Formula & Space group & Case & Theory & net spin moment [Bohr magnetons per atom] \\
\hline
Ag6InF12 & R-3, No. 148 & - & r²SCAN & 0.2 \\
C12H10CuN4O11 & P-1, No. 2 & - & r2SCAN+rVV10 & 0.0 \\
ScPo & R-3m, No. 166 & - & r²SCAN & 0.0 \\
Ag2Au3In & R32, No. 155 & - & r²SCAN & 0.0 \\
Sr4Ca2Cd3Sb6 & Pm, No. 6 & - & r2SCAN+rVV10 & 0.0 \\
MnNi2Al4 & R-3m, No. 166 & same cell size and shape as MnPt2Al4 & r2SCAN+rVV10 & 0.5 \\
LaNiRhAl5 & Imm2, No. 44 & - & r²SCAN & 0.0 \\
Cs2TiSe3 & C2/m, No. 12 & - & r2SCAN+rVV10 & 0.0 \\
Ni3AlSn & P63/mmc & - & r²SCAN & 0.0 \\
BaGa2Sb2O7 & R32 & - & HSE & 0.0 \\
CsAsS3 & C2/m & - & r2SCAN+rVV10 & 0.0 \\
LaY3Co8P8 & P4/mmm & - & r²SCAN & 0.0 \\